Computed values

When KSrTaO4 [I4mm] is calculated with r2SCAN, the net magnetic moment μ is 0.00 μB/atom. We ran r²SCAN+rVV10 on Gd₂WO₆ [No. 68] and found that its net magnetic moment μ is 0.00 μB/atom. We ran PBE on Ti₆InTe [No. 200] and found that its net magnetic moment μ is 0.00 μB/atom. We ran r2SCAN on BaHfWO₆ [No. 149] and found that its net magnetic moment μ is 0.00 μB/atom. When ZrTi₂Ga [No. 63] is calculated with r2SCAN, the net magnetic moment μ is 0.00 μB/atom. We ran r2SCAN on NaFe2O2N [Cc] and found that its net magnetic moment μ is 0.00 μB/atom. We ran r2SCAN on Zr₃Mo₂Ga₃B [No. 193] and found that its net magnetic moment μ is 0.00 μB/atom. We ran HSEsol on TlCuSe [No. 129] and found that its net magnetic moment μ is 0.00 μB/atom. We ran r²SCAN+rVV10 on YPd₃Se₄ [No. 223] and found that its net magnetic moment μ is 0.00 μB/atom. We ran r²SCAN+rVV10 on RbLiSn₂O₃ [No. 167] and found that its net magnetic moment μ is 0.00 μB/atom. When RbI₇ [No. 7] is calculated with r²SCAN+rVV10, the net magnetic moment μ is 0.00 μB/atom. When KLi2Be3P3 [P21/m] is calculated with r²SCAN+rVV10, the net magnetic moment μ is 0.00 μB/atom.